When KTb<sub>2</sub>CuS<sub>4</sub> [Cmcm] is calculated with r2SCAN, the rms displacement of Cu along the a axis at 298 K is 0.115 angstrom, the RMS atomic displacement (Cu, b axis, 298 K) is 0.114 angstrom, the root-mean-square displacement of copper along the c axis at 298 K is 0.100 angstrom, the rms displacement of S along the a axis at 298 K is 0.084 angstrom, the RMS atomic displacement (S, b axis, 298 K) is 0.093 angstrom and the root-mean-square displacement of sulfur along the c axis at 298 K is 0.097 angstrom.

When Tl<sub>3</sub>PbI<sub>5</sub> [P2<sub>1</sub>2<sub>1</sub>2<sub>1</sub>] is calculated with r²SCAN+rVV10, the electron band mass is 0.78 m_e.